{"formula": "Ca2NiCoSi4O12", "sg": "C2", "xc": "r2SCAN+U", "phonon cutoff frequency [cm⁻¹]": 1143, "frequency of the uppermost LO branch as q → 0 [cm⁻¹]": 1119, "phonon band center [cm⁻¹]": 465, "θD (from mean phonon frequency) [K]": 891, "width of the widest forbidden frequency range between phonon bands [cm⁻¹]": 158, "vibrational energy at 0 K [meV atom⁻¹]": 86.4}
{"formula": "Cu2SiS3", "sg": "Cmc21", "case": "Si_S defect, position 4a, x/a = 0, y/b = 0.34, z/c = 0.84", "xc": "r2SCAN with HSE06 band edges", "remark": "further charges may be stable", "charge-state transition level (0/-1) under the CBM [eV]": 1.33, "charge-state transition level (-1/-2) referenced to the VBM [eV]": 1.90, "charge-state transition level (-1/-2) under the CBM [eV]": 0.49}
{"formula": "K3TlFe2Cl9", "sg": "Cm", "xc": "r2SCAN+U+rVV10", "magnetization M [μB per atom]": 0.07}
{"formula": "Co2PtS4", "sg": "Fd-3m", "case": "absolute temperature 300 K", "xc": "r2SCAN meta-GGA", "median phonon mean free path for heat conduction [nm]": 86, "median vg (heat carriers) [km s⁻¹]": 2.4, "κ-weighted median phonon relaxation time [ps]": 29}
{"formula": "Zr2Ru4Ga3", "sg": "C2/m", "case": "99Ru Mössbauer spectrum", "xc": "r2SCAN meta-GGA", "average isomer shift relative to Ru metal [mm/s]": -0.41}
{"formula": "Dy2Ir3Ge5", "sg": "Ibam", "xc": "r2SCAN meta-GGA", "Dy 5d electron count per atom (filled states)": 2.2, "Dy 5d-band center vs. EF (occupied states) [eV]": -2.98, "Ir 5d electron count per atom (filled states)": 8.1, "Ir 5d-band center vs. EF (occupied states) [eV]": -3.38, "Ge 4s electron count per atom (filled states)": 1.4, "Ge 4s-band center vs. EF (occupied states) [eV]": -9.42}
{"formula": "MnCo2Ir6", "sg": "Cmcm", "xc": "r2SCAN meta-GGA", "magnetization M [μB per atom]": 0.07}
{"formula": "PbSe2", "sg": "Pa-3", "case": "+2.4% (111) biaxial strain, out-of-plane dimension fixed", "xc": "TASK", "calculated band gap [eV]": 1.27}
{"formula": "GaAmO3", "sg": "P63/mmc", "xc": "r2SCAN meta-GGA", "energy above the ground-state hull [meV atom⁻¹]": 91, "E_coh per atom [eV per atom]": 5.33, "crystallographic density Dx [g/cc]": 9.00, "DFT+SOC formation energy [eV per atom]": -2.632}
{"formula": "Y4PdGa12", "sg": "Im-3m", "xc": "r2SCAN meta-GGA", "calculated band gap [eV]": 0.00}
{"formula": "(010) W3B surface", "sg": "Cmcm", "case": "B-terminated, with 2 W beneath", "xc": "r2SCAN meta-GGA", "electron work function [eV]": 4.74}
{"formula": "BBi", "sg": "P-3m1", "xc": "r2SCAN+rVV10", "magnetization M [μB per atom]": 0.00}
{"formula": "YScO3", "sg": "Ibca", "case": "absolute temperature 300 K", "xc": "r2SCAN meta-GGA", "median phonon mean free path for heat conduction [nm]": 57, "median vg (heat carriers) [km s⁻¹]": 3.7, "κ-weighted median phonon relaxation time [ps]": 13}
{"formula": "Ac2AuIrO8", "sg": "P-1", "xc": "HSE06 hybrid DFT", "maximum absolute site-projected moment within Ir spheres [μ_B]": 0.59, "maximum absolute site-projected moment within O spheres [μ_B]": 0.22}
{"formula": "Y2Te4SO14", "sg": "P-1", "xc": "r2SCAN meta-GGA", "mean Y Bader volume [Å3]": 12.2, "mean Te Bader volume [Å3]": 18.4, "mean S Bader volume [Å3]": 3.5, "mean O Bader volume [Å3]": 14.4}
{"formula": "BiTaO4", "sg": "Pnna", "xc": "r2SCAN meta-GGA", "pressure derivative of the band gap [meV/GPa]": 14.7, "calculated hydrostatic deformation potential of the gap (dE_g/dlnV) [eV]": -1.54, "calculated rate of change of the minimum vertical gap with the natural logarithm of volume [eV]": -1.74, "hydrostatic bulk modulus [GPa]": 105}
{"formula": "Sc5Co4Sn", "sg": "P4/mmm", "xc": "r2SCAN meta-GGA", "Re(ε) at 633 nm": 8.3, "absorptive part ε2 of the complex permittivity for 633 nm light": 18}
{"formula": "SrCdHf2O6", "sg": "Pmc21", "xc": "r2SCAN meta-GGA", "V/N [A^3/atom]": 13.0}
{"formula": "Sc2GaTe", "sg": "Cmcm", "xc": "r2SCAN meta-GGA", "average Bader charge of Sc [e]": 1.49, "average Bader charge of Ga [e]": -1.58, "average Bader charge of Te [e]": -1.41}
{"formula": "HfLi2", "sg": "P6/mmm", "xc": "r2SCAN meta-GGA", "density of states within about 0.2 eV of the Fermi energy [states/eV per atom]": 0.610, "mean Fermi velocity ⟨vF⟩ [10⁵ m/s]": 3.940, "direction-averaged Drude plasma frequency [eV]": 4.028, "ab-plane unscreened plasma frequency [eV]": 3.588, "intraband plasma energy for polarisation parallel to the c axis [eV]": 4.789, "⟨ρλ⟩ (orientational average) [10⁻¹⁶ Ω m²]": 14.29}
{"formula": "Mg2CdZn2S5", "sg": "I-4m2", "xc": "r2SCAN meta-GGA", "remark": "signs depend on the cell's orientation", "electronic part of the linear electro-optic coefficient r51 [pm/V]": 1.08, "electronic part of the linear electro-optic coefficient r13 [pm/V]": 1.06}
{"formula": "YRhO3", "sg": "Cmcm", "xc": "r2SCAN shifted to the HSE06 gap", "static refractive index n(0)": 2.41, "optical permittivity ε_opt": 5.82, "refractive index n (λ = 589 nm)": 2.51, "birefringence in the long-wavelength limit": 0.116, "birefringence (λ = 589 nm)": 0.134, "Abbe number Vd": 18}
{"formula": "NbNiCuZn", "sg": "P4mm", "xc": "r2SCAN meta-GGA", "elastic shear modulus [GPa]": 61.1, "elastic modulus [GPa]": 163, "Poisson's ratio (μ)": 0.34, "crystallographic density Dx [g/cc]": 8.81, "hydrostatic bulk modulus [GPa]": 168, "universal anisotropy": 2.3}
{"formula": "rocksalt SrO", "measured": "bulk modulus 91 GPa (NaCl type, mean cation polyhedral modulus, equals crystal's by symmetry)", "xc": "vdW-DF2", "compression modulus [GPa]": 83}
{"formula": "Cs2TlTiCl6", "sg": "P-1", "xc": "r2SCAN+U+rVV10", "average Bader charge of Cs [e]": 0.89, "average Bader charge of Tl [e]": 0.75, "average Bader charge of Ti [e]": 1.93, "average Bader charge of Cl [e]": -0.74}
{"formula": "Mg2HgS3", "sg": "Fdd2", "case": "Al_Mg defect, position 8a, x/a = 0, y/b = 0, z/c = 0", "xc": "r2SCAN with HSE06 band edges", "remark": "further charges may be stable", "no. of unpaired e⁻ (charge +1)": 0.00, "no. of unpaired e⁻ (charge 0)": 1}
{"formula": "Bi2InSe4", "sg": "R-3m", "xc": "PBEsol + spin-orbit coupling", "electron-phonon coupling strength": 2.56, "relative contribution of the three lowest phonon branches to λ [%]": 23, "superconducting transition temperature [K]": 17, "anisotropic superconducting transition temperature [K]": 17, "McMillan Tc [K]": 13, "superconducting transition temperature from the Allen–Dynes formula [K]": 16}
{"formula": "BaGe6N8", "sg": "Imm2", "case": "absolute temperature 600 K", "xc": "r2SCAN meta-GGA", "median phonon mean free path for heat conduction [nm]": 15, "median vg (heat carriers) [km s⁻¹]": 3.0, "κ-weighted median phonon relaxation time [ps]": 5.5}
{"formula": "CaPaF6", "sg": "Fm-3m", "xc": "r2SCAN meta-GGA", "calculated smallest direct gap [eV]": 1.89, "calculated band gap including spin-orbit coupling [eV]": 1.53}
{"formula": "InSbTe3", "sg": "R3m", "xc": "HSEsol", "formation energy per atom [eV per atom]": -0.24}
{"formula": "GeSiON2", "sg": "Cm", "xc": "r2SCAN meta-GGA", "Fröhlich polaron constant α of conduction electrons": 1.08, "polaron binding energy E_pol (electron) [meV]": 106, "polaronic electron mass [m_e]": 0.55, "Frohlich coupling strength for holes": 3.08, "binding energy E_pol of a hole polaron [meV]": 309, "hole effective mass including the polaron correction [m_e]": 6.5}
{"formula": "Mg5I2O12", "sg": "P1", "xc": "r2SCAN meta-GGA", "E(VB) − E(VB−1) [eV]": 0.06}